Calculations on monoclinic Ba2Ga2Sn3 in C2/m, #12 with r2SCAN yield a Ba 5d projected DOS at the Fermi level (states/eV per Ba atom) of 0.27, a Ga 4s projected DOS at the Fermi level (states/eV per Ga atom) of 0.041, a Ga 4p projected DOS at the Fermi level (states/eV per Ga atom) of 0.17, a Sn 5s projected DOS at the Fermi level (states/eV per Sn atom) of 0.053 and a Sn 5p projected DOS at the Fermi level (states/eV per Sn atom) of 0.37.
Calculations on monoclinic Fe2SbTe3 in Pm, #6 with r2SCAN yield a Fe 3d projected DOS at the Fermi level (states/eV per Fe atom) of 0.18, a Sb 5s projected DOS at the Fermi level (states/eV per Sb atom) of 0.023, a Sb 5p projected DOS at the Fermi level (states/eV per Sb atom) of 0.060, a Te 5s projected DOS at the Fermi level (states/eV per Te atom) of 0.006 and a Te 5p projected DOS at the Fermi level (states/eV per Te atom) of 0.045.
With r2SCAN, we obtain for PdAgSb4 in P21/c a Pd 4d projected DOS at the Fermi level (states/eV per Pd atom) of 0.23, an Ag 4d projected DOS at the Fermi level (states/eV per Ag atom) of 0.13, a Sb 5s projected DOS at the Fermi level (states/eV per Sb atom) of 0.066 and a Sb 5p projected DOS at the Fermi level (states/eV per Sb atom) of 0.55.
With r2SCAN, we obtain for orthorhombic Ca2Cu2Ni in Immm, #71 a Ca 3d projected DOS at the Fermi level (states/eV per Ca atom) of 0.36, a Ni 3d projected DOS at the Fermi level (states/eV per Ni atom) of 0.58 and a Cu 3d projected DOS at the Fermi level (states/eV per Cu atom) of 0.089.
Calculations on orthorhombic Mg4SrZn in Pmma, #51 with r2SCAN yield a Sr 4d projected DOS at the Fermi level (states/eV per Sr atom) of 0.88 and a Zn 3d projected DOS at the Fermi level (states/eV per Zn atom) of 0.004.
Calculations on monoclinic RuSnY4 in C2/c, #15 with r2SCAN yield an Y 4d projected DOS at the Fermi level (states/eV per Y atom) of 0.82, a Ru 4d projected DOS at the Fermi level (states/eV per Ru atom) of 0.23, a Sn 5s projected DOS at the Fermi level (states/eV per Sn atom) of 0.024 and a Sn 5p projected DOS at the Fermi level (states/eV per Sn atom) of 0.26.
Calculations on orthorhombic Cu2IrY6 in Immm, #71 with r2SCAN yield an Y 4d projected DOS at the Fermi level (states/eV per Y atom) of 0.91, an Ir 5d projected DOS at the Fermi level (states/eV per Ir atom) of 0.20 and a Cu 3d projected DOS at the Fermi level (states/eV per Cu atom) of 0.086.
Calculations on monoclinic As3Mo2 in C2/m, #12 with r2SCAN yield a Mo 4d projected DOS at the Fermi level (states/eV per Mo atom) of 0.58, an As 4s projected DOS at the Fermi level (states/eV per As atom) of 0.015 and an As 4p projected DOS at the Fermi level (states/eV per As atom) of 0.18.
With r2SCAN, we obtain for triclinic Cr2Li5N5 in P-1, #2 a Cr 3d projected DOS at the Fermi level (states/eV per Cr atom) of 0.33 and a N 2p projected DOS at the Fermi level (states/eV per N atom) of 0.10.
With r2SCAN, we obtain for SrMgAgGa2 in Imm2 a Sr 4d projected DOS at the Fermi level (states/eV per Sr atom) of 0.57, an Ag 4d projected DOS at the Fermi level (states/eV per Ag atom) of 0.048, a Ga 4s projected DOS at the Fermi level (states/eV per Ga atom) of 0.038 and a Ga 4p projected DOS at the Fermi level (states/eV per Ga atom) of 0.50.
Calculations on Fe3Si in Pm-3m with r2SCAN yield a Fe 3d projected DOS at the Fermi level (states/eV per Fe atom) of 0.47 and a Si 3p projected DOS at the Fermi level (states/eV per Si atom) of 0.31.
Calculations on orthorhombic GaTeY2 in Cmcm, #63 with r²SCAN+rVV10 yield an Y 4d projected DOS at the Fermi level (states/eV per Y atom) of 0.95, a Ga 4s projected DOS at the Fermi level (states/eV per Ga atom) of 0.018, a Ga 4p projected DOS at the Fermi level (states/eV per Ga atom) of 0.25, a Te 5s projected DOS at the Fermi level (states/eV per Te atom) of 0.006 and a Te 5p projected DOS at the Fermi level (states/eV per Te atom) of 0.085.